DFT results

Task: estimate the r²SCAN+U result for rhombohedral Ni5O8 (R-3m, No. 166).
Answer: total spin moment per formula unit 0.00 μB